## CaPt3O6 (Cmmm), O vacancy, site 8p at 0.21 0.37 0, in the growth that favours it most
r2SCAN with HSE06 band edges results
remark: further charges may be stable
E<sub>form</sub> at the VBM (q = 0): 1.73 eV

## O<sub>6</sub>TeW (No. 191), (11-20)-plane biaxial strain: +2.4%
DFT (PBEsol) results
strain energy: 20.76 meV/atom
avg. in-plane stress (+ = tension): 9.415 GPa

## zirconium nickel silicide ZrNi<sub>2</sub>Si<sub>2</sub> (No. 139)
r2SCAN meta-GGA results
computed VBM–CBM gap: 0.00 eV

## C<sub>16</sub>H<sub>28</sub>O<sub>2</sub>S<sub>2</sub>Si<sub>4</sub> (No. 2)
r2SCAN+rVV10 results
energy above the convex hull: 119 meV/atom
cohesive energy (E<sub>coh</sub>): 4.53 eV atom⁻¹
crystal density: 1.32 g/cc

## cesium telluride Cs<sub>2</sub>Te<sub>2</sub> (No. 55), hole-type charge carriers
HSE06 with spin–orbit coupling results
peak τ-scaled power factor σS²/τ at room temperature under the constraint abs(S) ≥ 100 μV K⁻¹: 5.3 ×10¹⁰ W/(m K² s)

## strontium zinc sulfide Sr<sub>2</sub>ZnS<sub>3</sub> (No. 62), point defect S<sub>Zn</sub>
r2SCAN with HSE06 band edges results
remark: further charges may be stable
zero-phonon line (ZPL) for electron capture at q = -1: 1.65 eV
reorganisation energy λ for electron capture by a centre of charge -1: 0.56 eV
average phonon energy for electron capture in charge state -1: 29 meV
lower bound on the electron–phonon coupling strength (Huang–Rhys S) for electron capture at defect charge -1: 19.6
classical ΔE<sub>b</sub> for nonradiative electron capture at charge -1: 0.52 eV
peak emission energy E<sub>em</sub> for electron capture at charge -1 (if radiative): 1.08 eV

## titanium oxide TiO<sub>2</sub> (No. 162)
r2SCAN+U results
bulk modulus B<sub>0</sub>: 236 GPa
observed: TiO2 (phase not stated): bulk modulus 214 GPa

## GeN<sub>2</sub>Sr (No. 61)
r2SCAN meta-GGA results
effective hole mass parallel to b: 1.4 mₑ
hole effective mass along a: 3.3 mₑ
m*<sub>h</sub>,∥c: 4.0 mₑ